Computed values

Q: What does PBEsol+D3(BJ) give for ordered Al0.75In0.25Se2 (Cm) (remark: doubtful: it includes the strain energy of another functional's geometry)?
A: The excess enthalpy over a mechanical mixture of C2/m InSe2 and C2/m AlSe2 is 17.55 meV atom⁻¹.